Crystal; Symmetry; Functional; Remark; Result
YRuIn5; P4/mmm, No. 123; DFT-PBEsol; -; "unit cell volume 156.1 Å³; number of formula units Z 1; volume per atom 22.31 Å³"
VNiSi; Pnma, No. 62; DFT-PBEsol; -; volume of the unit cell (12 atoms) 142.3 Å³
Ti4Si3Ge; C2/m; DFT-PBEsol; -; "volume of the unit cell 231.8 Å³; number of formula units Z 2"
CsMoF3; Pm-3m, No. 221; PET-OMat-S (machine-learned potential); -; volume of the conventional unit cell (5 atoms) 96.97 Å³
LaNi2Ge2; I4/mmm; rVV10; -; "unit cell volume 181.8 Å³; number of atoms in the cell 10"
Co2Ni2PbGe; P3m1, No. 156; DFT-PBEsol; -; unit cell volume (6 atoms) 77.80 Å³
Li3V3NbO8; R-3m, No. 166; DFT-PBE; not the ground state; unit cell volume (hexagonal axes, 45 atoms) 454.8 Å³
In4P3As; R-3m, No. 166; GFN1-xTB (tight binding); -; "cell volume V (hexagonal axes) 476.2 Å³; number of formula units Z 3"
HfPd6In; P4/mmm, No. 123; DFT-r2SCAN; -; conventional cell volume (8 atoms) 127.2 Å³
BaMg2Bi2; P-3m1, No. 164; DFT-r2SCAN; -; cell volume (Z = 1) 171.2 Å³
TiFeNi2; I4/mmm, No. 139; optB86b-vdW; -; "volume of the unit cell 93.65 Å³; number of formula units Z 2"
Co2VSn; Fm-3m, No. 225; DFT-r2SCAN; -; "unit cell volume 213.3 Å³; number of formula units Z 4"
magnesium silicon diphosphide; Pmc21, No. 26; DFT-r2SCAN; -; conventional cell volume (8 atoms) 167.5 Å³
Sc2NpO6; P321; DFT-r2SCAN; -; "volume of the conventional unit cell 342.4 Å³; number of formula units Z 3; volume per atom 12.68 Å³"
Hf3Ru2Zn; P4/mmm, No. 123; DFT-r2SCAN; -; "unit-cell volume 102.8 Å³; number of atoms in the cell 6"
ScInGa2N4; C2/m; DFT-PBEsol; -; "unit cell volume (16 atoms) 170.0 Å³; volume per atom 10.62 Å³"